Calculations on rhombohedral nickel subsulfide with HSE06 hybrid DFT yield a Debye temperature θ_D of 451 K.